Computed values

compound	space group	theory	result
RhCu3Al6	P3m1	PET-MAD-S 1.6 (machine-learned potential)	unit cell volume (10 atoms) 147.6 Å³
V₈NiPd₃	C2/m	SG4	unit cell volume (24 atoms) 315.6 Å³